{"compound": "GeSb4S7", "space_group": "P-3m1", "method": "rev-vdW-DF2", "volume of the unit cell (Z = 1) [Å³]": 283.3}
{"compound": "wurtzite gallium antimonide", "space_group": "P6_3mc", "method": "DFT-PBEsol", "unit-cell volume [Å³]": 114.2, "number of atoms in the cell": 4}